Simulation summary

- Al5Zn7 (space group C2/m): r2SCAN σ_abs/V for a small spherical nanoparticle in water at λ = 400–700 nm 3.9 μm²/μm³, σ_abs/V for a small spherical nanoparticle in water at λ = 700–1350 nm 1.1 μm²/μm³
- As2Zn3 (space group P4_2/nmc): r2SCAN mh (∥ ab) 0.39 m_0, hole effective mass along the c axis 0.37 m_0 [observed: As2Zn3 (tetragonal): hole mass = 0.65 m_e]